Calculated properties

PBEsol gives monoclinic LiCrPb6S2 in Cm a ρ of 9.37 g/cm^3 and a density of states at the Fermi level of 0.38 per eV per atom.
r²SCAN+U predicts that Ba2NiWO6 in Fm-3m has a ρ of 7.70 g/cm^3 and a decomposition energy ΔE_d (compound minus competing phases) of -31 meV/atom.